We ran an optimally tuned hybrid (PBE-based) on MgHg3S4 (space group No. 215) and found that its tuned percentage of short-range HF exchange is 26.0 % and its mean-square spread of the Wannier orbital chosen for optimal tuning is 2.35 Å².

When BaSrZr2O6 (space group P4/mmm) is calculated with an optimally tuned hybrid (PBE-based), the tuned percentage of short-range HF exchange is 25.5 % and the mean-square spread of the Wannier orbital chosen for optimal tuning is 1.53 Å².

We ran an optimally tuned hybrid (PBE-based) on CuGaSeS (space group No. 24) and found that its tuned percentage of short-range HF exchange is 25.5 % and its mean-square spread of the Wannier orbital chosen for optimal tuning is 3.83 Å².

When Cd3(BO3)2 (space group Pnnm) is calculated with an optimally tuned hybrid (PBE-based), the tuned percentage of short-range HF exchange is 29.9 % and the mean-square spread of the Wannier orbital chosen for optimal tuning is 0.90 Å².